Simulation summary

MoCoSi (P-62m) by r²SCAN -> calculated bandgap energy 0.0 eV
Y2ScRuGa3Ge2 (Amm2) by r²SCAN -> electric field gradient V<sub>zz</sub> at Ru 2.61 ×10²¹ V/m², η<sub>Q</sub>(Ru) 0.83, absolute value of eQV_zz/h at the ruthenium nucleus 29.0 MHz, Ru NQR frequency ν<sub>NQR</sub> (highest line) 7.89 MHz, electric field gradient V<sub>zz</sub> at Ge -8.84 ×10²¹ V/m², η<sub>Q</sub>(Ge) 0.17
Pd4SbTe6I (P3m1) by r2SCAN+rVV10 -> bulk modulus 44 GPa
Cu2InBSe4 (I-4) by r²SCAN -> valence-band separation E<sub>v1</sub> − E<sub>v2</sub> 0.00 eV
monoclinic Bi₂Ir (P2₁/c, No. 14) by r2SCAN+rVV10 -> mean atoms-in-molecules (AIM) charge on Ir -0.77 e, mean atoms-in-molecules (AIM) charge on Bi 0.38 e
LaYPd<sub>4</sub> (F-43m) by r²SCAN -> real part of the dielectric function at 633 nm -5.0, Im(ε) at 633 nm 19
Ga<sub>5</sub>B<sub>3</sub>N<sub>6</sub>As<sub>2</sub> (P3m1) by MACE-MPA-0 (machine-learned potential) -> lowest zone-centre optic mode frequency (negative when imaginary) 27.88 1/cm
Rh3CuAl2 (P3m1) by r²SCAN -> bulk modulus 189 GPa
Bi<sub>12</sub>NiO<sub>20</sub> (C2) by r2SCAN+U -> energy above the ground-state hull 45 meV per atom, mass density 9.08 g/cm^3, DFT+SOC formation energy -1.136 eV/atom
TiV(PO<sub>4</sub>)<sub>2</sub> (P1) by r2SCAN+U shifted to the HSE06 gap -> calculated absorption onset energy minus bandgap 0.02 eV, optical absorption edge at 10 μm⁻¹ (direct transitions only) 1.71 eV, direct absorption coefficient at 589 nm 1.2 per μm, ideal PCE at 0.5 μm absorber thickness (direct transitions only) 24.2 %
Ta<sub>3</sub>NbB (Cmcm), (1 0 1) facet by r2SCAN+rVV10 -> surface energy 3.1 J/m^2
KBO<sub>2</sub> (R-3c), substitutional Si impurity at the B site, 1-in-12 replacement by MACE-MPA-0 (machine-learned potential) -> substitution energy 1.3 eV